When UGaCl5 in No. 15 is calculated with r2SCAN+U, the avg. Bader charge (Ga) is 0.81 e, the avg. Bader charge (U) is 2.43 e and the avg. Bader charge (Cl) is -0.65 e. We ran r2SCAN meta-GGA on PtRhNiZr in No. 47 and found that its avg. Bader charge (Zr) is 1.78 e, its avg. Bader charge (Ni) is -0.10 e, its avg. Bader charge (Rh) is -0.63 e and its avg. Bader charge (Pt) is -1.06 e. We ran r2SCAN meta-GGA on K3ErSi3O10H2 in No. 62 and found that its avg. Bader charge (K) is 0.87 e, its avg. Bader charge (Er) is 2.28 e, its avg. Bader charge (H) is 0.63 e, its avg. Bader charge (Si) is 3.31 e and its avg. Bader charge (O) is -1.61 e. When Ca6Pt2O in P21/c is calculated with r2SCAN meta-GGA, the avg. Bader charge (Ca) is 1.26 e, the avg. Bader charge (Pt) is -3.00 e and the avg. Bader charge (O) is -1.58 e. When ZnAgHf2 in No. 99 is calculated with r2SCAN meta-GGA, the avg. Bader charge (Ag) is -0.76 e and the avg. Bader charge (Zn) is -0.36 e. We ran r2SCAN+U on TlNpO5P in No. 15 and found that its avg. Bader charge (Tl) is 0.80 e, its avg. Bader charge (Np) is 2.62 e, its avg. Bader charge (P) is 3.87 e and its avg. Bader charge (O) is -1.46 e. We ran r2SCAN meta-GGA on Pd2LaSrP2 in No. 194 and found that its avg. Bader charge (Sr) is 1.44 e, its avg. Bader charge (La) is 1.69 e, its avg. Bader charge (Pd) is -0.58 e and its avg. Bader charge (P) is -0.99 e. We ran r2SCAN+U on Ti4O5 in No. 87 and found that its avg. Bader charge (Ti) is 1.79 e and its avg. Bader charge (O) is -1.43 e. We ran r2SCAN+rVV10 on C4H14N2O6S2Zn in No. 15 and found that its avg. Bader charge (N) is -1.19 e, its avg. Bader charge (H) is 0.24 e, its avg. Bader charge (Zn) is 1.38 e, its avg. Bader charge (C) is 0.17 e, its avg. Bader charge (O) is -1.37 e and its avg. Bader charge (S) is 2.60 e. When Li8P2S in No. 71 is calculated with r2SCAN meta-GGA, the avg. Bader charge (Li) is 0.86 e, the avg. Bader charge (P) is -2.53 e and the avg. Bader charge (S) is -1.84 e. When Ir3LaP2 in No. 12 is calculated with r2SCAN meta-GGA, the avg. Bader charge (La) is 1.63 e, the avg. Bader charge (Ir) is -0.41 e and the avg. Bader charge (P) is -0.20 e. When Pd2Y3La in No. 26 is calculated with r2SCAN meta-GGA, the avg. Bader charge (La) is 1.02 e, the avg. Bader charge (Y) is 1.38 e and the avg. Bader charge (Pd) is -2.58 e. When Zr2CuAs in P21/m is calculated with r2SCAN meta-GGA, the avg. Bader charge (Zr) is 1.41 e, the avg. Bader charge (Cu) is -1.24 e and the avg. Bader charge (As) is -1.58 e. We ran r2SCAN+rVV10 on InLiRb2Br6 in No. 225 and found that its avg. Bader charge (Rb) is 0.88 e, its avg. Bader charge (Li) is 0.91 e, its avg. Bader charge (In) is 1.56 e and its avg. Bader charge (Br) is -0.70 e. When Ba3NiSb2O9 in P-3m1 is calculated with r2SCAN+U, the avg. Bader charge (Ba) is 1.59 e, the avg. Bader charge (Ni) is 1.41 e, the avg. Bader charge (Sb) is 3.01 e and the avg. Bader charge (O) is -1.36 e. We ran r2SCAN meta-GGA on Ag6ZnAl in P4/mmm and found that its avg. Bader charge (Ag) is -0.22 e, its avg. Bader charge (Zn) is 0.32 e and its avg. Bader charge (Al) is 1.01 e. We ran r2SCAN meta-GGA on Ga2V5Si in No. 140 and found that its avg. Bader charge (V) is 0.67 e, its avg. Bader charge (Ga) is -0.95 e and its avg. Bader charge (Si) is -1.46 e. We ran r2SCAN+rVV10 on C18H20N4O6 in No. 2 and found that its avg. Bader charge (C) is 0.51 e, its avg. Bader charge (H) is 0.18 e, its avg. Bader charge (O) is -1.24 e and its avg. Bader charge (N) is -1.35 e. We ran r2SCAN meta-GGA on Al2Pt4Nb3 in No. 12 and found that its avg. Bader charge (Nb) is 1.12 e, its avg. Bader charge (Pt) is -1.78 e and its avg. Bader charge (Al) is 1.88 e. We ran r2SCAN meta-GGA on Pd4TiZrHfAs4 in No. 6 and found that its avg. Bader charge (Hf) is 1.80 e, its avg. Bader charge (Zr) is 1.68 e, its avg. Bader charge (Ti) is 1.45 e, its avg. Bader charge (Pd) is -0.45 e and its avg. Bader charge (As) is -0.78 e. We ran r2SCAN+U on GaCrCl2F in P4/mmm and found that its avg. Bader charge (Ga) is 0.78 e, its avg. Bader charge (Cr) is 1.52 e, its avg. Bader charge (Cl) is -0.76 e and its avg. Bader charge (F) is -0.79 e. We ran r2SCAN meta-GGA on Ga3ZnRh4 in No. 166 and found that its avg. Bader charge (Rh) is -0.63 e, its avg. Bader charge (Zn) is 0.53 e and its avg. Bader charge (Ga) is 0.67 e. When ordered PdSn0.5Ge0.5 in No. 31 is calculated with r2SCAN meta-GGA, the avg. Bader charge (Pd) is -0.47 e, the avg. Bader charge (Sn) is 0.61 e and the avg. Bader charge (Ge) is 0.33 e. When GaCu4La2Ge3 in No. 115 is calculated with r2SCAN meta-GGA, the avg. Bader charge (La) is 1.53 e, the avg. Bader charge (Cu) is -0.31 e, the avg. Bader charge (Ga) is -0.08 e and the avg. Bader charge (Ge) is -0.58 e. We ran r2SCAN meta-GGA on BiZn2Rh5La2 in No. 127 and found that its avg. Bader charge (La) is 1.49 e, its avg. Bader charge (Rh) is -0.67 e, its avg. Bader charge (Zn) is 0.14 e and its avg. Bader charge (Bi) is 0.12 e. We ran r2SCAN meta-GGA on Cu4Au in C2/m and found that its avg. Bader charge (Cu) is 0.11 e and its avg. Bader charge (Au) is -0.46 e. When ZrMgSc in No. 129 is calculated with r2SCAN meta-GGA, the avg. Bader charge (Sc) is 0.99 e, the avg. Bader charge (Mg) is -0.34 e and the avg. Bader charge (Zr) is -0.65 e. When TiCsPo2 in No. 15 is calculated with r2SCAN+rVV10, the avg. Bader charge (Cs) is 0.77 e, the avg. Bader charge (Ti) is 1.29 e and the avg. Bader charge (Po) is -1.03 e. We ran r2SCAN+rVV10 on GaPb3Cl7 in No. 12 and found that its avg. Bader charge (Pb) is 1.34 e, its avg. Bader charge (Ga) is 0.79 e and its avg. Bader charge (Cl) is -0.69 e. When rutile niobium(IV) oxide is calculated with r2SCAN meta-GGA, the avg. Bader charge (Nb) is 2.50 e and the avg. Bader charge (O) is -1.25 e. When Ga2Cu3Pt3 in No. 47 is calculated with r2SCAN meta-GGA, the avg. Bader charge (Pt) is -0.72 e, the avg. Bader charge (Cu) is 0.23 e and the avg. Bader charge (Ga) is 0.75 e. When Na2HI in No. 129 is calculated with r2SCAN meta-GGA, the avg. Bader charge (Na) is 0.85 e, the avg. Bader charge (H) is -0.82 e and the avg. Bader charge (I) is -0.89 e.